[PBEsol+D3] ILaO (No. 129): cell volume V = 147.1 Å³, number of atoms in the cell = 6, volume per atom = 24.52 Å³
[r2SCAN+rVV10] sodium tin iodide (Na2SnI4) (No. 63): volume of the unit cell (Z = 4) = 1039 Å³, volume per atom = 37.12 Å³
[DFT (PBEsol)] silver zinc arsenide (AgZnAs) (No. 186): unit cell volume (6 atoms) = 118.5 Å³
[r2SCAN meta-GGA] Al4GeO8 (No. 12): unit-cell volume = 256.9 Å³, number of formula units Z = 2, volume per atom = 9.880 Å³
[WC] gallium nitride (GaN): volume of the conventional unit cell = 46.10 Å³, number of formula units Z = 2
[DFT (PBE)] beta-SiZr (No. 63): unit cell volume = 141.7 Å³, number of formula units Z = 4
[HSE06 hybrid DFT] intermetallic Ru2Al3 (No. 139): unit cell volume (10 atoms) = 134.1 Å³
[HSE06+D3] Ag2CdSiTe4 (I-4): unit-cell volume = 479.8 Å³, number of formula units Z = 2, volume per atom = 29.99 Å³